Q: What does r²SCAN give for LiCaNi4 (F-43m) (remark: the magnetic order is undecided)?
A: The magnetic moment per formula unit is 0.99 μB.

Q: What does WC give for vanadium dioxide(R)?
A: The magnetic moment per formula unit is 1.00 μB.

Q: What does r²SCAN+rVV10 give for K2CdRuCl6 (Fm-3m)?
A: The magnetic moment per formula unit is 0.00 μB.

Q: What does r²SCAN+U give for triclinic Fe10O11 (P-1, triclinic)?
A: The magnetic moment per formula unit is 0.00 μB.